gamma-ZrH
functional: DFT-r2SCAN
mean net atomic charge of Zr from Bader analysis: 0.90 e
mean net atomic charge of H from Bader analysis: -0.89 e

Mg3Au2Zn2 (Cmmm, No. 65)
functional: DFT-r2SCAN
mean net atomic charge of Mg from Bader analysis: 1.58 e
mean net atomic charge of Au from Bader analysis: -1.70 e
mean net atomic charge of Zn from Bader analysis: -0.67 e

Bi2MnIrO8 (Cmmm)
functional: r2SCAN+U
mean net atomic charge of Bi from Bader analysis: 2.34 e
mean net atomic charge of Mn from Bader analysis: 1.82 e
mean net atomic charge of Ir from Bader analysis: 2.03 e
mean net atomic charge of O from Bader analysis: -1.07 e

La3Cu2Zn2As4 (P-3m1)
functional: DFT-r2SCAN
mean net atomic charge of La from Bader analysis: 1.48 e
mean net atomic charge of Cu from Bader analysis: -0.32 e
mean net atomic charge of Zn from Bader analysis: 0.52 e
mean net atomic charge of As from Bader analysis: -1.21 e